Calculated properties

At the hybrid DFT (HSE06) level, YRuZn₄ (F4̄3m) shows an enthalpy of formation of -0.32 eV/atom.
At the DFT (r2SCAN) level, Mg₁₄InGa (P4/mmm) shows an enthalpy of formation of -0.03 eV/atom.
At the r2SCAN+rVV10 level, a disordered solid solution of Ta₀.₅W₀.₅Se₂ (P6₃/mmc) shows an enthalpy of formation of -0.77 eV/atom.
According to DFT (r2SCAN), Ta₂CrFe (Cmcm) has an enthalpy of formation of 0.09 eV/atom.
According to r2SCAN+U, BiFe2CmO6 (Pmc21) has an enthalpy of formation of -2.12 eV/atom.
At the r2SCAN+D3 level, Ni₃B (Pnma) shows an enthalpy of formation of -0.25 eV/atom. When it is measured, the formation enthalpy is -88.9 kJ/mol (orthorhombic, 298 K).
At the DFT (r2SCAN) level, VAg₂Au₈ (P1̄) shows an enthalpy of formation of -0.06 eV/atom.
According to DFT (r2SCAN), Ca₂Ni₄InGe₃ (P4̄m2) has an enthalpy of formation of -0.47 eV/atom.
According to SOGGA11, Fe₅Co₂Ni (P4/mmm) (remark: doubtful: it includes the strain energy of another functional's geometry) has an enthalpy of formation of 0.06 eV/atom.
According to r2SCAN+rVV10, C₁₈H₁₇Cl₂NO₅ (P1) has an enthalpy of formation of -0.20 eV/atom.
According to DFT (r2SCAN), ScCoGa (P6̄2m) has an enthalpy of formation of -0.44 eV/atom.
At the DFT (r2SCAN) level, Li₂ReS₃ (R3̄c) shows an enthalpy of formation of -0.86 eV/atom.
According to DFT (r2SCAN), Na₆HgF₈ (Fm3̄m) has an enthalpy of formation of -2.65 eV/atom.
According to SCAN+rVV10, Tl₂SbBi (F4̄3m) (remark: doubtful: it includes the strain energy of another functional's geometry) has an enthalpy of formation of 0.14 eV/atom.
At the DFT (PBEsol) level, VTa₄MoC₆ (P3̄m1) shows an enthalpy of formation of -0.51 eV/atom.
According to r2SCAN+rVV10, AuScO (Pbam) has an enthalpy of formation of -2.39 eV/atom.